DFT results

MgIn (Fd-3m) by DFT (r2SCAN) => intermediate-to-maximum principal plasma frequency ratio 1, fraction of incident solar radiation absorbed by a flat surface 12 %, light transmittance τ$_{v}$ of a layer of thickness 10 nm under daylight illumination 18 %, LSPR quality factor −ε′/ε″ (λ = 633 nm) 1.98, spectral reflectance at 633 nm 86 %, difference in reflectivity between polarization directions at a wavelength of 633 nm 0 points